DFT results

At the r2SCAN level, Lu2I5Cl in F222 shows an optical dielectric constant calculated with r2SCAN of 2.87.

At the LDA level, Al4Si4Te3Se in Pm (remark: doubtful: it includes the strain energy of another functional's geometry) shows an E_form of -0.27 eV per atom.

At the HSE06+SOC level, hole transport in Ba2Sn3O8 in C2/m shows a maximum power factor per unit relaxation time (PF/τ) at 300 K of 9.3 ×10¹⁰ W/(m K² s), a maximum power factor per unit relaxation time (PF/τ) at 600 K of 15 ×10¹⁰ W/(m K² s) and a maximum power factor per unit relaxation time (PF/τ) at 900 K of 20 ×10¹⁰ W/(m K² s).

According to r2SCAN, InMoO4F in C2/m has a cell volume per atom of 17.1 A^3/atom.

According to optB86b-vdW, HfAg2 in P6/mmm has a minimum optical phonon frequency ω_min at the Γ point (imaginary modes negative) of 50.04 cm^-1.

At the r2SCAN+rVV10 level, C12H12AgN3O5 in P-1 shows a B/G of 2.53, a P-wave velocity V_P of 3.58 km/s, a shear sound velocity of 1.82 km/s, an average sound speed v_avg of 2.04 km/s, a Debye temperature θ_D of 290 K and a κ_min of 0.91 W/mK.

According to HSE06, Na4Si2S5 in P-1 has a computed E_g (direct) of 4.23 eV and a computed E_g^SOC of 4.20 eV.

According to r2SCAN, CaLaZn2Si2 in P-3m1 has an ε_2^inter(3 eV) of 13 and an ε_2^inter(5 eV) of 8.7.

At the r2SCAN with HSE06 band edges level, Cl on O's site in Cs3Y(PO4)2 in P21 (site 2a at 0.43 0.32 0.99) shows a zero-phonon line for hole capture in charge state -1 of 3.61 eV, a relaxation energy E_rel (hole capture, initial charge -1) of 1.66 eV, an avg. phonon energy (h⁺ capture at q = -1) of 66 meV, a classical barrier ΔE_b for non-radiative hole capture in the -1 charge state of 0.57 eV, a luminescence band maximum for radiative capture of a hole by the defect with charge -1 of 1.95 eV and a PL band width W(300 K) for hole capture by the -1 state of 0.84 eV.

According to PET-OMAD-S+D3(BJ) (machine-learned potential), ZrSn2SSe5 in Cm has a Hill-averaged shear modulus G_H of 23.86 GPa, an isotropic Young's modulus in the Voigt–Reuss–Hill (VRH) scheme of 60.30 GPa and a Poisson's ratio (Hill) of 0.264.

At the r2SCAN+rVV10 level, Rb3TlU2Te6 in C2/m shows a splitting between the top valence band and the next same-spin band of 0.05 eV.

At the HSE06 level, a Cu_{Nb} center in A15 Nb3Ir (substitution level 1/24) shows a density of states within about 0.4 eV of the Fermi energy of 0.485 states/eV per atom.

According to r2SCAN+rVV10, Pd (111) in contact with quartz-type GeO2 (0001) has an interfacial spacing d of 2.73 angstrom.

According to PBEsol+DMFT, Fe3Ni in P2/m has a long-time d-shell moment in the paramagnet (maximum over sites) of 1.932 Bohr magnetons and an instantaneous d-shell moment (maximum over sites) of 2.424 Bohr magnetons.

According to HSE06, chalcopyrite CuGaTe2 has an E_form of -0.43 eV per atom. Experimentally, it has a formation enthalpy of -168.2 kJ/mol.

At the r2SCAN+rVV10 shifted to the HSE06 gap level, Tl2HfBr6 in R-3 shows an optical absorption edge at 1 μm⁻¹ (direct transitions only) of 4.13 eV, a computed absorption onset relative to the band gap of 0.07 eV, an optical absorption edge at 10 μm⁻¹ (direct transitions only) of 4.44 eV, an α_direct at λ = 589 nm of 0.00 per μm and an ideal PCE at 0.5 μm absorber thickness (direct transitions only) of 0.0 %.

At the r2SCAN level, a (11-20)-oriented B82-Zr2Al surface (Zr2Al-terminated, with Zr2Al beneath) shows an E_vac − E_F of 4.14 eV.

At the r2SCAN level, LaY2RhPd2Si3 in Amm2 shows an E_form of -0.93 eV per atom.

According to r2SCAN+rVV10 with HSE06 band edges, O on Br's site in Nb3SBr7 in P3m1 (site 3d at 0.83 0.17 0.73, in the growth that favours it most) has a defect formation energy ΔH_D,q (q = +1, E_F = E_V) of 0.44 eV, a defect formation energy ΔH_D,q (q = 0, E_F = E_V) of 0.81 eV and a defect formation energy ΔH_D,q (q = -1, E_F = E_V) of 2.03 eV.

According to r2SCAN, ScPd2Al3 in P6/mmm has an average interband ε₂ between 800 and 2500 nm of 28.

According to r2SCAN, NdCoGe2 in Cmcm has a ρλ along the worst axis of 48.4 ×10⁻¹⁶ Ω m².

According to r2SCAN, Sr2CaRh4Sb3 in P-4m2 has an E_form of -0.78 eV per atom.

At the PBEsol level, ScZr2Rh4Zn in R-3m (-1.5% biaxial strain in the (11-20) plane) shows a cell volume per atom of 15.8 A^3/atom.

According to r2SCAN with HSE06 band edges, an Al_{Ge} center in NbRhGe in F-43m (under the most favorable growth conditions for the defect) has a defect formation energy ΔH_D,q (q = 0, E_F = E_V) of 1.95 eV and a defect formation energy ΔH_D,q (q = -1, E_F = E_V) of 1.96 eV.